DFT results

According to r²SCAN, monoclinic Ag<sub>2</sub>HfS<sub>2</sub>Se (space group C2/m) has a cell volume V (24 atoms) of 545.2 Å³.